Calculated properties

* NbTa3As4O4 [No. 1]: BEEF-vdW average volume per atom 16.1 Å³/atom
* PdMoTiHf [No. 99]: RPA@r²SCAN formation energy from the elements -0.42 eV/atom